We ran DD-RSH-CAM on Cs7SbTe2 [P21/m] and found that its calculated band gap energy E_g from DD-RSH-CAM is 1.69 eV.